Computed values

Task: estimate the r2SCAN+rVV10 result for a neutral Ga vacancy in Ga2SeS [P-3m1].
Answer: change in net magnetic moment per vacancy 0.46 μB